| crystal | space group | case | method | remark | ΔE_f [eV atom⁻¹] |
|---|---|---|---|---|---|
| Zn2Mg2S3Se | R3m | - | PBEsol+D3 | doubtful: it includes the strain energy of another functional's geometry | -1.0 |
| CeB2C | R-3m | - | r2SCAN | - | -0.6 |
| Al2Ga3N5 | Imm2 | - | PBEsol | - | -0.9 |
| Th2Zn17 | R-3m | - | r2SCAN | - | -0.3 |
| Nb2Si | I4/mcm | - | SevenNet-l3i5 (machine-learned potential) | - | -0.6 |
| VPbF5 | I4/m | - | r2SCAN+U | - | -2.9 |
| Ga4TiSc3 | Pmma | - | r2SCAN | - | -0.6 |
| Pt9Ca2Sr | R-3m | - | r2SCAN | - | -0.8 |
| AlGa2B3N2Sb4 | Cm | - | PBEsol+D3(BJ) | doubtful: it includes the strain energy of another functional's geometry | 0.1 |
| TaHfMg2N4 | P2/m | - | PBEsol | - | -1.4 |
| Ga6In2Mg | P6/mmm | - | r2SCAN | - | 0.1 |
| LaGaPBi | C2221 | - | HSE06 | doubtful: it includes the strain energy of another functional's geometry | -0.8 |
| Au2Ag2SiSe4 | C2 | - | r2SCAN+rVV10 | - | -0.2 |
| AlOCl | Pca21 | ultrathin sheet, 1 monolayer | rVV10 | - | -2.5 |
| Cs2TlPbF6 | Fm-3m | - | r2SCAN+rVV10 | - | -2.5 |
| Nb7O8 | Cmmm | - | r2SCAN | - | -2.3 |
| V4GeC2As | P-6m2 | - | r2SCAN | - | -0.6 |
| Bi2Ba3TeO9 | P-3c1 | - | LDA | - | -2.2 |
| 1T-HfTe2 | P-3m1 | - | r2SCAN | - | -1.0 |
| RuNiMo | P-6m2 | - | SevenNet-0 (machine-learned potential) | - | -0.1 |
| GaPt6U | P4/mmm | - | r2SCAN | - | -0.6 |
| C13H8Cl4N2 | P-1 | - | r2SCAN+rVV10 | - | -0.1 |
| AlPdSrGe2 | I-4m2 | - | r2SCAN | - | -0.6 |
| BaMgBe4 | P6/mmm | - | PBEsol | - | 0.3 |
| half-Heusler IrTiSb | F-43m | - | PBEsol | - | -0.8 |
| Au2K2SeS | Pmc21 | - | r2SCAN | - | -0.9 |
| AlPd2LaMg | I-4m2 | - | LDA | - | -0.7 |
| BiScOsO6 | P-31c | - | r2SCAN | - | -1.9 |
| NaSnP | R3m | - | r2SCAN+rVV10 | - | -0.4 |
| Ga2B5As2Sb5 | R3m | - | r2SCAN | - | 0.3 |
| SnNiHf4 | P4/mcc | - | HSE06 | doubtful: it includes the strain energy of another functional's geometry | -0.3 |
| Pd2Sc2Ge | C2/c | - | r2SCAN | - | -0.9 |